compound	symmetry	system	theory	remark	result
Al2CS	P-4m2	S vacancy	r2SCAN with HSE06 band edges	further charges may be stable	zero-phonon line energy E_ZPL for capture of a hole by the defect with charge +1 0.85 eV; E_rel (h⁺ capture at q = +1) 0.51 eV; average phonon energy for hole capture in charge state +1 43 meV; lower bound to the Huang-Rhys S factor for hole capture at a centre in charge state +1 11.9; classical hole capture barrier (q = +1) 0.06 eV
Al7BN8	Cm	Sn on Al's site, site 4b at 0.34 0.24 0.17	DD-RSH-CAM	-	zero-phonon line energy E_ZPL for capture of a hole by the defect with charge 0 4.42 eV; E_rel (h⁺ capture at q = 0) 1.30 eV; average phonon energy for hole capture in charge state 0 78 meV; lower bound to the Huang-Rhys S factor for hole capture at a centre in charge state 0 16.6; classical hole capture barrier (q = 0) 1.88 eV; emission peak energy for radiative hole capture in charge state 0 3.12 eV
zinc orthostannate (Zn2SnO4)	Cmmm	Li-for-Zn substitution (Li(Zn))	r2SCAN with HSE06 band edges	further charges may be stable	ZPL of the conduction-band-to-defect transition (initial charge state 0) 1.40 eV; reorganisation energy λ for electron capture by a centre of charge 0 0.92 eV; mean phonon energy E_ph for capture of an electron by the 0 charge state 49 meV; lower-bound estimate of the Huang–Rhys parameter S for electron trapping in charge state 0 18.6; classical barrier height E_b for radiationless electron capture at defect charge 0 0.06 eV
BaNiO2	Cmcm	Ni vacancy	r2SCAN with HSE06 band edges	further charges may be stable	ZPL of the conduction-band-to-defect transition (initial charge state -1) 2.21 eV; reorganisation energy λ for electron capture by a centre of charge -1 0.43 eV; mean phonon energy E_ph for capture of an electron by the -1 charge state 43 meV; lower-bound estimate of the Huang–Rhys parameter S for electron trapping in charge state -1 10.0; classical barrier height E_b for radiationless electron capture at defect charge -1 1.82 eV; emission peak energy for radiative electron capture in charge state -1 1.78 eV
CsGaSe3	P21/c	Ga vacancy (V(Ga))	r2SCAN+rVV10 with HSE06 band edges	further charges may be stable	ZPL of the conduction-band-to-defect transition (initial charge state 0) 1.88 eV; reorganisation energy λ for electron capture by a centre of charge 0 0.79 eV; mean phonon energy E_ph for capture of an electron by the 0 charge state 16 meV; lower-bound estimate of the Huang–Rhys parameter S for electron trapping in charge state 0 48.4; classical barrier height E_b for radiationless electron capture at defect charge 0 0.37 eV; emission peak energy for radiative electron capture in charge state 0 1.08 eV
C15H15NO8	P-1	Cl-for-O substitution (Cl(O)), 2i site at (0.24, 0.18, 0.46)	r2SCAN+rVV10 with HSE06 band edges	-	zero-phonon line energy E_ZPL for capture of a hole by the defect with charge -1 2.41 eV; E_rel (h⁺ capture at q = -1) 0.85 eV; average phonon energy for hole capture in charge state -1 65 meV; classical hole capture barrier (q = -1) 0.72 eV; emission peak energy for radiative hole capture in charge state -1 1.56 eV; 300 K emission peak width (FWHM) for capture of a VBM hole by the -1 charge state 0.60 eV
Mg2ZnO3	Cmc21	O vacancy (V(O)), 4a position with (x, y, z) = (0, 0.33, 0.89)	r2SCAN with HSE06 band edges	further charges may be stable	zero-phonon line energy E_ZPL for capture of a hole by the defect with charge 0 2.27 eV; E_rel (h⁺ capture at q = 0) 1.11 eV; average phonon energy for hole capture in charge state 0 41 meV; lower bound to the Huang-Rhys S factor for hole capture at a centre in charge state 0 27.1; classical hole capture barrier (q = 0) 0.30 eV; emission peak energy for radiative hole capture in charge state 0 1.15 eV
pucherite (bismuth vanadate)	-	vanadium self-interstitial	r2SCAN with HSE06 band edges	further charges may be stable	zero-phonon line energy E_ZPL for capture of a hole by the defect with charge +3 2.05 eV; E_rel (h⁺ capture at q = +3) 0.85 eV; average phonon energy for hole capture in charge state +3 68 meV; lower bound to the Huang-Rhys S factor for hole capture at a centre in charge state +3 12.5; classical hole capture barrier (q = +3) 0.42 eV; emission peak energy for radiative hole capture in charge state +3 1.20 eV
BaAgP3O9	P212121	C-for-O substitution (C(O)), 4a position with (x, y, z) = (0.08, 0.4, 0.77)	r2SCAN with HSE06 band edges	further charges may be stable	zero-phonon line energy E_ZPL for capture of a hole by the defect with charge -2 3.45 eV; E_rel (h⁺ capture at q = -2) 1.06 eV; average phonon energy for hole capture in charge state -2 87 meV; classical hole capture barrier (q = -2) 1.35 eV; emission peak energy for radiative hole capture in charge state -2 2.39 eV; 300 K emission peak width (FWHM) for capture of a VBM hole by the -2 charge state 0.74 eV
Ca5Sn2As6	Pbam	Sn vacancy (V(Sn))	r2SCAN+rVV10 with HSE06 band edges	-	zero-phonon line energy E_ZPL for capture of a hole by the defect with charge +1 0.48 eV; E_rel (h⁺ capture at q = +1) 0.20 eV; average phonon energy for hole capture in charge state +1 21 meV; lower bound to the Huang-Rhys S factor for hole capture at a centre in charge state +1 9.6; classical hole capture barrier (q = +1) 0.09 eV; emission peak energy for radiative hole capture in charge state +1 0.27 eV
ordered LiTa0.5Nb0.5O3	R3	Ti-for-Ta substitution (Ti(Ta))	r2SCAN with HSE06 band edges	-	ZPL of the conduction-band-to-defect transition (initial charge state 0) 4.07 eV; reorganisation energy λ for electron capture by a centre of charge 0 1.24 eV; mean phonon energy E_ph for capture of an electron by the 0 charge state 59 meV; lower-bound estimate of the Huang–Rhys parameter S for electron trapping in charge state 0 21.0; classical barrier height E_b for radiationless electron capture at defect charge 0 1.62 eV; emission peak energy for radiative electron capture in charge state 0 2.83 eV
Ca2Ti3O8	C2/m	N-for-O substitution (N(O)), 4i site at (0.1, 0, 0.41)	r2SCAN with HSE06 band edges	further charges may be stable	ZPL of the conduction-band-to-defect transition (initial charge state 0) 2.89 eV; reorganisation energy λ for electron capture by a centre of charge 0 1.26 eV; mean phonon energy E_ph for capture of an electron by the 0 charge state 66 meV; lower-bound estimate of the Huang–Rhys parameter S for electron trapping in charge state 0 19.0; classical barrier height E_b for radiationless electron capture at defect charge 0 0.53 eV; emission peak energy for radiative electron capture in charge state 0 1.63 eV